Calculated properties

Compound & Space group & Case & Functional & Remark & 300 K lattice-scattering resistivity in the basal plane [micro-ohm cm] & Phonon-limited resistivity along the c axis at 300 K [micro-ohm cm] & Electron-phonon coupling constant λ & Electron mean free path λ (300 K) [nm] \\
\hline
tetragonal ZrRhAuZn & I-4m2, tetragonal & - & DFT (r2SCAN) & doubtful & 35.34 & 54.01 & 0.120 & 25.20 \\
hexagonal ScAlB4 & P6/mmm, hexagonal & superlattice with 2/2 periodicity & DFT (r2SCAN) & - & 8.138 & 10.06 & 0.278 & 17.77 \\